- rhombohedral CaGe(BO3)2 (space group R-3, No. 148), substitutional Be on the B site: HSE06 (remark: further charges may be stable) (2+/1+) CTL above the VBM 0.52 eV, (2+/1+) CTL below the CBM 6.18 eV, (1+/1-) CTL above the VBM 1.33 eV, (1+/1-) CTL below the CBM 5.37 eV
- Sr2Pt3O8 (space group R-3m): r2SCAN hole Fröhlich coupling constant 2.01, h⁺ polaron binding energy 111 meV, h⁺ polaron eff. mass 3.2 m0, effective LO phonon energy ħω_LO 53 meV
- film of AlAsO4(01-12) (P3121) on SiO2(01-11) (P3221): r2SCAN+rVV10 smallest cross-interface atomic separation 1.59 Å
- orthorhombic Hf2GaAl5 intermetallic (space group Pbam, No. 55): r2SCAN ⟨V_Bader⟩(Hf) 16.6 Å³, ⟨V_Bader⟩(Ga) 19.8 Å³, ⟨V_Bader⟩(Al) 16.1 Å³
- amorphous Mg70Ga20Zn10: r2SCAN (remark: a learned potential made the glass) harmonic c_V at 500 K 0.650 J/(g K), harmonic c_V at 600 K 0.655 J/(g K)
- orthorhombic Zr6Rh5Cu intermetallic (space group Immm, No. 71): r2SCAN ⟨V_Bader⟩(Zr) 13.8 Å³, ⟨V_Bader⟩(Rh) 22.3 Å³, ⟨V_Bader⟩(Cu) 17.1 Å³
- RhPdCu (space group Pmmn): r2SCAN enthalpy of formation 0.0 eV/atom
- cubic titanium vanadium carbide (TiVC2) (space group Fd-3m, No. 227): isotropic Eliashberg theory in r2SCAN superconducting transition temperature from isotropic Eliashberg theory 4.5 K